Simulation summary

When Bi$_{4}$Ru$_{2}$O$_{11}$ (space group P$\bar{1}$) is calculated with DFT (r2SCAN), the ΔE$_{f}$ is -1.2 eV atom⁻¹.
We ran r2SCAN+rVV10 on Y$_{6}$ScTe$_{8}$ (space group Fm$\bar{3}$m) (remark: metallic, and in good metals electrons carry most of the heat) and found that its Pugh ratio (K/G) is 1.82, its longitudinal speed of sound is 4.19 km/s, its sound velocity v$_{T}$ (shear mode) is 2.36 km/s, its mean sound speed is 2.63 km/s, its Debye temperature T$_{D}$ is 251 K and its κ$_{L}$,min is 0.51 W m⁻¹ K⁻¹.
We ran r2SCAN and r2SCAN+rVV10 on BiInSe$_{3}$ (space group R3m) (remark: signs depend on the cell's orientation) and found that its electro-optical coefficient r33 is -6.11 pm/V, its electro-optical coefficient r22 is 2.58 pm/V, its electro-optical coefficient r51 is 2.09 pm/V and its electro-optical coefficient r13 is 0.06 pm/V.
We ran r2SCAN+D3(BJ)-ATM on ordered Mg$_{0.5}$Cd$_{0.5}$S$_{0.75}$Se$_{0.25}$ (space group Cm) and found that its calculated minimum vertical band gap is 2.365 eV.
When electrons in ordered Sr$_{0.5}$Ca$_{0.5}$O (space group I4$_{1}$/amd) is calculated with r2SCAN + SOC, the Seebeck coefficient at 900 K and a carrier concentration of 1e+18 cm⁻³ is -662 uV/K, the Seebeck coefficient at 900 K and a carrier concentration of 1e+19 cm⁻³ is -464 uV/K, the Seebeck coefficient at 900 K and a carrier concentration of 1e+20 cm⁻³ is -273 uV/K and the Seebeck coefficient at 900 K and a carrier concentration of 1e+21 cm⁻³ is -106 uV/K.
When a (10$\bar{1}$0)-oriented La$_{5}$Sb$_{3}$ surface (space group P6$_{3}$/mcm) (top layer Sb, then La) is calculated with r2SCAN+rVV10, the surface relaxation Δz of the outer Sb atoms (relative to the slab center, outward positive) is -0.01 Å.
We ran r2SCAN+rVV10 on AlSe (space group P$\bar{6}$m2) (temperature: 600 K) and found that its lattice thermal conductivity along the a axis is 16 W m⁻¹ K⁻¹, its κ$_{ph}$ ∥ b is 16 W m⁻¹ K⁻¹ and its lattice thermal conductivity along the c axis is 0.96 W m⁻¹ K⁻¹.
We ran r2SCAN and r2SCAN+rVV10 on vacancy-ordered double perovskite Cs$_{2}$TeBr$_{6}$ and found that its frequency of the highest polar LO mode is 220 cm-1.
We ran r2SCAN+rVV10 shifted to the HSE06 gap on NaPbYCl$_{6}$ (space group P$\bar{3}$1c) and found that its refractive index in the long-wavelength limit is 1.83, its clamped-ion dielectric permittivity ε(∞) is 3.35, its index of refraction n for 589 nm light is 1.87, its long-wavelength refractive-index anisotropy is 0.017, its birefringence at a wavelength of 589 nm is 0.017 and its Abbe value is 27.
When Ca$_{3}$Th$_{2}$HfP$_{6}$ (space group C2/m) is calculated with DFT (r2SCAN), the Th 6d PDOS per atom integrated over occupied states is 2.5, the Th 5f PDOS per atom integrated over occupied states is 0.6, the mean energy of the filled thorium 5f states measured from the valence band edge is -1.22 eV, the Hf 5d PDOS per atom integrated over occupied states is 2.6, the P 3p PDOS per atom integrated over occupied states is 4.2 and the mean energy of the filled phosphorus 3p states measured from the valence band edge is -1.81 eV.
We ran r2SCAN + SOC on electrons in In$_{2}$Si$_{2}$O$_{7}$ (space group Fd$\bar{3}$m) and found that its Seebeck coefficient at 300 K and a carrier concentration of 1e+18 cm⁻³ is -342 uV/K, its Seebeck coefficient at 300 K and a carrier concentration of 1e+19 cm⁻³ is -159 uV/K and its Seebeck coefficient at 300 K and a carrier concentration of 1e+20 cm⁻³ is -44 uV/K.
When Rb$_{3}$PbMg$_{2}$Cl$_{9}$ (space group P$\bar{3}$m1) is calculated with r2SCAN shifted to the HSE06 gap + SOC, the ordinary-ray index of refraction at a wavelength of 589 nm is 1.78 and the index of refraction for c-polarized light (589 nm) is 1.80.
When Pd$_{2}$Cl$_{5}$F$_{3}$ (space group Cm) (-3.6% biaxial strain parallel to (001)) is calculated with DFT (r2SCAN), the average volume per atom is 19 Å³ per atom.
We ran DFT (r2SCAN) on ScAl (space group Cmcm) and found that its mean formation energy of a set of vacancies is 1.88 eV.
We ran DFT (r2SCAN) on ordered Mg$_{0.2}$Zn$_{0.8}$Se$_{0.2}$Te$_{0.8}$ (space group Imm2) ([001] axis strained uniaxially by -2.4%) and found that its lowest q = 0 optical phonon frequency ν$_{opt}$ (minus sign if imaginary) is 39.31 cm-1, its average ε$_{∞}$ is 6.958 and its static refractive index n(0) averaged over directions is 2.638.
When Ca$_{3}$YTi$_{4}$O$_{12}$ (space group Pm) is calculated with r2SCAN+U, the logarithmic volume derivative of the magnetic moment is 0.54 and the bulk modulus is 194 GPa.
We ran DFT (r2SCAN) on Nb$_{2}$Ru$_{5}$SnB$_{2}$ (space group P4/mbm) and found that its intraband plasma frequency is 3.10 eV, its rms band velocity at the Fermi level is 3.98 ×10⁵ m/s, its bulk resistivity × electron mean free path is 21.6 ×10⁻¹⁶ Ω m², its ħω_p,min is 1.37 eV, its largest principal plasma frequency is 5.00 eV and its product of bulk resistivity and mean free path (ρ$_{0λ}$) along the optimal axis is 8.78 ×10⁻¹⁶ Ω m².
We ran hybrid DFT (HSE06) on orthorhombic CaSnO$_{3}$ and found that its calculated direct band gap is 4.29 eV, its calculated SOC-corrected band gap is 4.19 eV and its calculated SOC-corrected minimum direct gap is 4.29 eV. When it is measured, the optical gap is 4.44 eV (perovskite).
We ran DFT (r2SCAN) on LiBiF$_{6}$ (space group R$\bar{3}$) (remark: without LO-TO splitting) and found that its highest phonon wavenumber at q = 0 (without LO–TO splitting) is 562 cm-1.
We ran DFT (r2SCAN) on W$_{3}$Ge$_{5}$As (space group C2) (lattice fixed to that of Ta$_{3}$Ge$_{5}$As) and found that its calculated E$_{g}$ is 0.0 eV.
When electrons in cubic perovskite CsSrF$_{3}$ is calculated with r2SCAN + SOC, the peak thermoelectric power factor per relaxation time at 300 K is 2.8 ×10¹⁰ W/(m K² s), the peak thermoelectric power factor per relaxation time at 600 K is 7.9 ×10¹⁰ W/(m K² s) and the peak thermoelectric power factor per relaxation time at 900 K is 14 ×10¹⁰ W/(m K² s).
When holes in B2 HfRu (space group Pm$\bar{3}$m) is calculated with r2SCAN + SOC (remark: The undoped crystal's own electrons and holes change the coefficient by 10 μV/K or more up to 10²¹ per cm³ at 300 K, up to 10²¹ at 600 K and up to 10²¹ at 900 K, and the second set's often at heavier doping and lower temperature too. Those values hang on the overlap, and on giving electrons and holes the same relaxation time), the peak thermoelectric power factor per relaxation time at 300 K is 1.1 ×10¹⁰ W/(m K² s), the peak thermoelectric power factor per relaxation time at 600 K is 4.1 ×10¹⁰ W/(m K² s) and the peak thermoelectric power factor per relaxation time at 900 K is 7.4 ×10¹⁰ W/(m K² s).
When a (001)-oriented Ni$_{3}$Sn surface (space group Pmmn) (top layer Sn, then Ni) is calculated with DFT (r2SCAN), the azimuthally averaged tensile surface stress is 3.2 N/m.
We ran PBEsol+D3(BJ) on Cs$_{2}$InBr$_{5}$ (space group P4/mmm) (remark: doubtful) and found that its harmonic average of the effective mass of holes over crystal directions is 1.321 m₀.